With HSE06 hybrid DFT, we obtain for Be2ZnSe2Te in I-4m2 a conventional cell volume of 248.8 Å³ and a number of formula units Z of 2.
Calculations on chalcopyrite copper indium sulfide in I-42d with PET-OMat-S (machine-learned potential) yield a unit cell volume (Z = 4) of 347.6 Å³.
With r2SCAN+D3(BJ), we obtain for ZrTi2Te6 in P-31m a unit-cell volume (Z = 1) of 254.9 Å³ and a volume per atom of 28.32 Å³.
Calculations on Fe2S3 (iron(III) sulfide) in P21/m with PET-OMat-S (machine-learned potential) yield a volume of the unit cell (10 atoms) of 144.7 Å³.
With r2SCAN meta-GGA, we obtain for K2AuAs in Cmcm a conventional cell volume (16 atoms) of 474.7 Å³.
With DFT (PBE), we obtain for Li4Au3 in I-43d a unit cell volume of 467.3 Å³, a number of atoms in the cell of 28 and a volume per atom of 16.69 Å³.
With MS0, we obtain for CaSn2 in Cmcm a conventional cell volume of 328.7 Å³, a number of atoms in the cell of 12 and a volume per atom of 27.39 Å³.
Calculations on In4Te3 in R-3m with optB88-vdW yield a conventional cell volume (hexagonal axes) of 677.3 Å³ and a number of formula units Z of 3.
Calculations on MgNiAl5 in Pmma with r2SCAN meta-GGA yield a conventional cell volume of 906.1 Å³ and a number of atoms in the cell of 56.
With HSE06 hybrid DFT, we obtain for Nb2SeS in Pmm2 a unit cell volume of 65.80 Å³, a number of formula units Z of 1 and a volume per atom of 16.45 Å³.
Calculations on ZrW4Mo5 in P4/mmm with PET-MAD-S 1.6 (machine-learned potential) yield a unit cell volume of 164.5 Å³, a number of formula units Z of 1 and a volume per atom of 16.45 Å³.
With PET-MAD-S 1.6 (machine-learned potential), we obtain for In4NPAs2 in P-42m a unit-cell volume (8 atoms) of 191.8 Å³.
Calculations on SrMg2Hg6 in Immm with HSE06 hybrid DFT yield a unit cell volume of 454.8 Å³ and a number of formula units Z of 2.
Calculations on Cu3SbTe4 in Pmn21 with PET-MAD-S 1.6 (machine-learned potential) yield a cell volume (16 atoms) of 449.1 Å³.
With rev-vdW-DF2, we obtain for CoB in Pnma a unit cell volume of 61.21 Å³ and a number of atoms in the cell of 8.
Calculations on Sc8Si3C3 in C2 with HSE06 hybrid DFT yield a volume of the conventional unit cell of 481.5 Å³ and a number of atoms in the cell of 28.
With r2SCAN meta-GGA, we obtain for CuSF in P-1 a conventional cell volume (Z = 2) of 84.72 Å³.
Calculations on BaMg4Hg5 in R-3m with r2SCAN+rVV10 yield a unit cell volume (hexagonal axes) of 721.8 Å³ and a number of formula units Z of 3.
Calculations on Ga2AlAs3 in I-4m2 with SevenNet-l3i5+D3(BJ) (machine-learned potential) yield a conventional cell volume of 275.6 Å³ and a number of atoms in the cell of 12.
With DFT (PBEsol), we obtain for Ti5Mo2C3N4 in Imm2 a volume of the conventional unit cell (28 atoms) of 270.5 Å³.
Calculations on WB2 (tungsten diboride) in R-3m with DFT (PBEsol) yield a cell volume V (hexagonal axes, 9 atoms) of 84.92 Å³.
Calculations on Au2AgSb in P4/mmm with DFT (PBEsol) yield a unit cell volume (4 atoms) of 75.01 Å³.
With r2SCAN meta-GGA, we obtain for Tm2GeS in R-3m a volume of the unit cell (hexagonal axes, 12 atoms) of 267.6 Å³ and a volume per atom of 22.30 Å³.
Calculations on ThCr2Si2-type LaCo2P2 in I4/mmm with r2SCAN meta-GGA yield a unit cell volume of 159.4 Å³ and a number of formula units Z of 2.